Computed values

Crystal & Space group & System & lab value & Method & Remark & Result \\
\hline
Ba$_{5}$Bi$_{3}$O & I4/mcm & (001) face, terminated by 1.5 Ba (out of 2 Ba) over BiO, from the bulk band edges & - & hybrid DFT (HSE06) & - & E$_{vac}$ − E$_{CBM}$ 2.19 eV \\
zinc-blende GaAs & F-43m & interstitial Mo & - & r²SCAN with HSE06 band edges & - & zero-phonon line (ZPL) for hole capture at q = 0 0.78 eV; E$_{rel}$ (h⁺ capture at q = 0) 0.17 eV; average phonon energy for hole capture in charge state 0 21 meV; lower limit of the Huang-Rhys parameter for hole capture at q = 0 8.1; classical NMP hole-capture barrier (initial charge state 0) 0.54 eV; luminescence band maximum for radiative capture of a hole by the defect with charge 0 0.61 eV \\
B1 CdTe & - & - & - & r²SCAN+rVV10 & - & orbital-resolved DOS at E$_{F}$ for Cd 4d (eV⁻¹ per Cd atom) 0.026; orbital-resolved DOS at E$_{F}$ for Te 5s (eV⁻¹ per Te atom) 0.004; orbital-resolved DOS at E$_{F}$ for Te 5p (eV⁻¹ per Te atom) 0.73 \\
Y$_{6}$Fe$_{3}$Ni & Cm & - & - & DFT (r2SCAN) & - & atomic volume 23.8 Å³/atom \\
SiSe$_{2}$ & C222$_{1}$ & - & SiSe2 (Ibam): density 3.65 g/cm³ & hybrid DFT (HSE06) & - & density 3.562 g cm⁻³; mean distance to the closest neighbouring atom 2.283 Å; length of lattice vector a 5.773 Å; b 11.28 Å; c-axis length 10.65 Å; mean distance d$_{avg}$ of the 2 nearest atoms from the Se site 2.290 Å \\
Cu$_{4}$AuAl & C2/m & - & - & DFT (r2SCAN) & - & bulk modulus K 154 GPa \\
Au$_{2}$SbI & Pmmn & - & - & r²SCAN+rVV10 & - & atomic volume 29.1 Å³/atom \\
BS$_{2}$ & P2$_{1}$/c & - & - & r²SCAN+rVV10 & - & B root mean square displacement (1D RMSD) at 298 K 0.134 Å; S root mean square displacement (1D RMSD) at 298 K 0.151 Å \\
AlAs0.125Sb0.875/Zn0.5625Mg0.4375Te on Zn0.5625Mg0.4375Te(110) & - & - & - & HSE06 with spin–orbit coupling & this method failed a lab check: barrier for electrons & band offset CBM(Zn$_{0.5625}$Mg$_{0.4375}$Te) − CBM(AlAs$_{0.125}$Sb$_{0.875}$) 0.142 eV \\
C$_{7}$H$_{3}$F$_{2}$N & P2$_{1}$/m & at 2 GPa & - & rVV10 & - & electron effective mass 2.04 mₑ \\
Mg$_{4}$SiN$_{4}$ & P2$_{1}$/m & - & - & DFT (r2SCAN) & - & atomic volume 11.3 Å³/atom \\
BaLaAgSe$_{2}$S & Cmcm & Zr replacing La, in the growth that favours it most & - & r²SCAN+rVV10 with HSE06 band edges & further charges may be stable & formation energy ΔE$_{f}$ with the Fermi level at the center of the bandgap 0.72 eV \\
ScTi$_{3}$Sn$_{2}$C$_{2}$ & P3m1 & - & - & DFT (r2SCAN) & - & occupation n_5p per Sn atom 2.9; occupation n_2p per C atom 3.4; DOS-weighted average of E − E$_{F}$ over occupied C 2p states -3.31 eV \\
Mg0.1875Zn0.8125O/Mg0.0625Zn0.9375O on GaN(0001) & - & - & - & HSE06 with spin–orbit coupling & - & band offset CBM(Mg$_{0.0625}$Zn$_{0.9375}$O) − CBM(Mg$_{0.1875}$Zn$_{0.8125}$O) -0.164 eV; calculated energy gap of Mg$_{0.1875}$Zn$_{0.8125}$O 2.844 eV; calculated energy gap of Mg$_{0.0625}$Zn$_{0.9375}$O 2.592 eV \\
SrBePF & P4/nmm & - & - & DFT (r2SCAN) & - & bulk-to-shear modulus ratio 1.59; v$_{l}$ 6.03 km s⁻¹; shear sound velocity 3.53 km s⁻¹; Debye velocity 3.92 km s⁻¹; Debye temperature (Θ$_{D}$) 459 K; minimum phonon thermal conductivity 1.1 W/m·K \\
V$_{12}$Pt$_{3}$Si & Pmmm & - & - & DFT (r2SCAN) & - & electronic density of states at the Fermi level N(E$_{F}$) 1.14 per eV per atom \\
Zn$_{5}$S$_{2}$Se$_{2}$Te & P$\bar{1}$ & - & - & PET-OMAD-S (machine-learned potential) & - & polycrystalline shear modulus in the Voigt-Reuss-Hill approximation 24.24 GPa; Hill-averaged Young's modulus 63.97 GPa; isotropic Poisson ratio (VRH) 0.319; polycrystalline longitudinal sound velocity 3.877 km s⁻¹; transverse acoustic velocity v$_{T}$ in polycrystalline form 1.998 km s⁻¹; elastic Debye temperature θ$_{D}$ 251.8 K \\
K3Na3N2O8 & Pbcn & - & - & hybrid DFT (HSE06) & - & calculated electronic band gap 6.24 eV \\
Ag2FeF5 & Immm & - & - & hybrid DFT (HSE06) & - & highest Fe on-site moment magnitude within atom-centered spheres 4.10 μ_B \\
cubic In$_{2}$O$_{3}$ & - & C replacing O complexed with the H interstitial & - & PBE0 & the host may rearrange around C_O–H_i(+3) & pair binding energy (positive = bound) for C$_{O}^{2+}$ + H$_{i}^{1+}$ ⇌ (C$_{O}$–H$_{i}$)$^{3+}$ 0.04 eV \\
Mg$_{2}$ScSn & P4/mmm & +1.2% biaxial strain in the (001) plane & - & r²SCAN+SOC & - & density of electronic states g(E) within roughly 0.2 eV on either side of the Fermi level 0.357 states/eV per atom; ⟨v$_{F}$⟩ 6.641 10⁵ m/s; total energy per atom referenced to zero strain 2.771 meV/atom; average in-plane stress (tensile positive) 1.678 GPa \\
MgPtCm$_{2}$O$_{6}$ & P2$_{1}$/c & - & - & DFT (r2SCAN) & - & distance to the convex hull 0.0 meV/atom; energy of cohesion 5.82 eV per atom; density 11.11 g cm⁻³; total moment μ$_{tot}$ 0.00 μB per formula unit; ΔH$_{f}$ (incl. SOC) -2.616 eV per atom \\
amorphous yttrium silicon zirconium oxide (Y$_{0.5}$Si$_{0.29}$Zr$_{0.21}$O$_{1.75}$) & - & - & - & r²SCAN+rVV10 & a learned potential made the glass & mean Z*_O -2.17 e; mean Z*_Si 3.21 e; mean Z*_Y 3.77 e; mean Z*_Zr 4.69 e \\
NbAsO$_{4}$ & Pna2$_{1}$ & - & - & DFT (r2SCAN) & - & single-crystal elastic constant C11 164 GPa; single-crystal elastic constant C12 26.1 GPa; single-crystal elastic constant C13 27.7 GPa; single-crystal elastic constant C22 107 GPa; single-crystal elastic constant C23 29.4 GPa; single-crystal elastic constant C33 164 GPa \\
Bi$_{3}$O$_{4}$F & C2 & - & - & r²SCAN shifted to the HSE06 gap & - & static refractive index n(0) 2.17; clamped-ion dielectric permittivity ε(∞) 4.71; n at 589 nm 2.25; double refraction at long wavelengths 0.073; birefringence at 589 nm 0.085; Abbe number 19 \\
ErAG (Er$_{3}$Al$_{5}$O$_{12}$) & - & - & a = 11.993 Å (garnet) & BEEF-vdW & - & length of lattice vector a 12.078 Å \\
Nd$_{2}$Ni$_{2}$In & P4/mbm & - & - & DFT (r2SCAN) & - & unscreened plasma energy of the conduction electrons 3.63 eV; smallest principal value of unscreened ħω_p 3.29 eV; lowest volume plasmon energy E$_{p}$ 12.86 eV; −ε$_{1}$/ε$_{2}$ at 633 nm 0.14; solar absorptance of an opaque sample 38 %; visible light transmittance of a 10 nm film 22 % \\
Y4In3Ga & P4/mmm & - & - & DFT (r2SCAN) & - & atomic volume 25.5 Å³/atom \\
Ti$_{4}$AlGeC$_{2}$ & P$\bar{6}$m2 & - & - & DFT (r2SCAN) & - & average QTAIM charge of Ti 1.49 e; average QTAIM charge of Al -0.83 e; average QTAIM charge of Ge -1.02 e; average QTAIM charge of C -2.05 e \\
V2IrCu & P4/mmm & - & - & MACE-MPA-0 (machine-learned potential) & - & bulk modulus K 182 GPa \\
hexagonal ZnTiO$_{3}$ & - & - & - & DFT (r2SCAN) & - & hole Fröhlich mass 1.6 mₑ; electron Fröhlich mass 4.0 mₑ \\
TlAlCl$_{4}$ & Pnma & mobile electrons & - & HSE06 with spin–orbit coupling & - & largest ratio of power factor to scattering time at 300 K 12 ×10¹⁰ W/(m K² s); largest ratio of power factor to scattering time at 600 K 13 ×10¹⁰ W/(m K² s); largest ratio of power factor to scattering time at 900 K 12 ×10¹⁰ W/(m K² s) \\